Simulation summary

KBe₂BO₃F₂ in R32 by r2SCAN -> lowest optical phonon at the zone centre (negative if imaginary) 81.29 cm⁻¹, mean electronic relative permittivity 2.147, long-wavelength refractive index (mean over directions) 1.465, birefringence (extraordinary less ordinary index) -0.081; vs measured: refractive index = 1.479 (single crystal, at 589.3 nm, in the basal plane), size of the birefringence = 0.08 (single crystal, at 200 nm)
CoNiSn2 in P2/m by r2SCAN -> nearest neighbours (Co–Ni) 2.61 Å, nearest neighbours (Co–Sn) 2.61 Å, nearest neighbours (Ni–Ni) 2.61 Å
molybdenum (100)/monolayer MoSSe (S side down) contact by r²SCAN+rVV10 (remark: the sheet didn't stay whole) -> unrelaxed work of separation 2.93 J/m², spacing 2.04 Å, work function of the contact 3.91 eV, change of vacuum level on adding the sheet 0.375 eV
CuCdGaS₃ in Cm by r²SCAN + spin-orbit coupling (remark: The undoped crystal's own electrons and holes change the coefficient by 10 μV/K or more up to 10¹⁸ per cm³ at 600 K and up to 10¹⁹ at 900 K, and the second set's often at heavier doping and lower temperature too. Those values, of which some even have their sign reversed, hang on the gap, and on giving electrons and holes the same relaxation time. r2SCAN usually makes a gap too narrow. HSE06 gives these bands a gap of 1.42 eV) -> undoped conductivity over relaxation time (600 K) 0.028 ×10¹⁸ per Ω m s, undoped conductivity over relaxation time (900 K) 0.28 ×10¹⁸ per Ω m s
Sr₃SbBO₃ in P6₃/mmc, N dopant on an O site (N_O) by r²SCAN with HSE06 band edges (remark: further charges may be stable) -> unpaired electrons (charge 0) 1, unpaired electrons (charge -1) 0.00
La2SeS2 in P-3m1 by r²SCAN+rVV10 -> elastic constant (C11) 98.8 GPa, elastic constant (C12) 59.3 GPa, elastic constant (C13) 47.3 GPa, elastic constant (C33) 69.6 GPa, elastic constant (C44) 38.5 GPa, elastic constant (C14) 9.7 GPa
CuSF in P1̄ by r2SCAN -> elastic constant (C24) -4.5 GPa, elastic constant (C25) -3.2 GPa, elastic constant (C26) 3.0 GPa, elastic constant (C34) -2.3 GPa, elastic constant (C35) -10.8 GPa, elastic constant (C36) 1.8 GPa
La₂PdAl₄Ge₂ in I4/mmm by r2SCAN -> states at the Fermi level 0.46 per eV per atom
Cs2RhSe2 in Immm by HSE06 -> calculated least direct gap 1.15 eV
NbFe₉Al₂ in P4/mmm by r²SCAN + spin-orbit coupling -> orbital moments (spins along c, Nb) -0.019 μB, orbital moments (spins along a, Nb) -0.026 μB
KNF6 in R-3m by r²SCAN shifted to the HSE06 gap -> onset of direct absorption at 1 per μm 5.03 eV, calculated onset above band gap 0.70 eV, onset of direct absorption at 10 per μm 5.64 eV, direct absorption at 589 nm 0.00 per μm, efficiency of an ideal solar cell 0.5 μm thick by direct absorption 0.0 %
MgSc2Hf3N6 in C2/m by r2SCAN -> interband ε2 (3 eV) 0.67, interband ε2 (5 eV) 4.3
Ni₄S(001) in P4̄2₁c, 7.5 Å film by PBEsol -> surface energy 2.17 J/m2
MnCo₅ in Cmmm by r2SCAN -> magnetisation 2.20 T, spin polarisation at Fermi level -62 %
CoAm2(SO4)2(TeO3)2 in P-1 by r²SCAN+U shifted to the HSE06 gap -> refractive index at 589 nm (at 37° from c) 1.77, refractive index at 589 nm (at 56° from c) 1.83, refractive index at 589 nm (at 23° from a) 1.85
Mg₃TaRh₄ in R3̄m by PBEsol -> lowest optical phonon at the zone centre (negative if imaginary) 111.1 cm⁻¹, resistivity from phonons at 300 K (in the basal plane) 8.853 μΩ cm, resistivity from phonons at 300 K (along c) 11.80 μΩ cm, electron-phonon coupling constant λ 0.117, electrons' mean free path at 300 K 21.52 nm
CuB2GeO6 in R-3 by r2SCAN -> formation energy -1.95 eV/atom
zinc tin nitride in P3m1 by r2SCAN -> shear modulus 75 GPa, Young's modulus 198 GPa
gadolinium aluminum garnet (Gd₃Al₅O₁₂) by PBEsol -> highest polar longitudinal frequency 817 cm-1
K2PbNp3S8 in R3m by r²SCAN+rVV10 -> electron mass (in the ab plane) 20 m_e, electron mass (along c) 12 m_e
C₁₂H₂₅Cl₃CuN₄ in R3 by HSE06 -> sizes of the largest moments within atomic spheres (Cu) 0.69 μB
layered perovskite strontium pyroniobate in Cmc2₁, mobile electrons by HSE06 + spin-orbit coupling -> Seebeck coefficient at 900 K (doping 1e+18 per cm³) -697 μV/K, Seebeck coefficient at 900 K (doping 1e+19 per cm³) -499 μV/K, Seebeck coefficient at 900 K (doping 1e+20 per cm³) -305 μV/K, Seebeck coefficient at 900 K (doping 1e+21 per cm³) -137 μV/K
LiPb₂OsO₆ in I4/m by r2SCAN -> mean Bader charge (Li) 0.91 e, mean Bader charge (Pb) 1.51 e, mean Bader charge (Os) 2.66 e, mean Bader charge (O) -1.10 e
MgZn2CrN4 in Pmn21 by r2SCAN -> bulk modulus 157 GPa
YMoB₃ in P2₁/m by r2SCAN -> field gradient Vzz (Y) 3.93 ×10²¹ V/m², field gradient's asymmetry (Y) 0.83, field gradient Vzz (Mo) -3.56 ×10²¹ V/m², field gradient's asymmetry (Mo) 0.29, quadrupole coupling size (Mo) 1.89 MHz, highest NQR line (Mo) 0.559 MHz
Fe₄Ga in I4/m by r2SCAN -> magnetisation 1.99 T, spin polarisation at Fermi level -48 %
BaRh₂Sb₂ in I4/mmm by r2SCAN -> bulk modulus 65 GPa
LaNiIrGe₂ in I4̄m2 by r²SCAN + spin-orbit coupling -> spin magnetisation 0.11 T
C₂₆H₃₂Cl₄N₄O₂Pt in P1̄ by r²SCAN+rVV10 -> mean Bader charge (N) -0.88 e, mean Bader charge (H) 0.04 e, mean Bader charge (Pt) 1.21 e, mean Bader charge (C) 0.17 e, mean Bader charge (O) -0.80 e, mean Bader charge (Cl) -0.43 e
Ca₂Sn₂Bi in P4/mbm by r²SCAN+rVV10 -> interband ε2 (3 eV) 13, interband ε2 (5 eV) 5.7
plutonium diboride in P6/mmm by r2SCAN -> density 12.5 g/cm³; vs measured: density = 12.67 g/cm³ (hexagonal, theoretical density from lattice)
RbFe₂PdCl₈ in C2/m by r²SCAN+U+rVV10 -> electrons per atom (filled shells, Cl 3p) 5.5, band centre from the valence band top (filled shells, Cl 3p) -3.34 eV